Computed values

K₄SeS₂ (#166), gap: G0W0, wavelength: 589, thickness: 500 | G0W0@r2SCAN | calculated G₀W₀ quasiparticle gap to which the spectrum is aligned: 3.56 eV